YCo4B in P6/mmm was studied in DFT-r2SCAN, where its K_0 equals 165 GPa.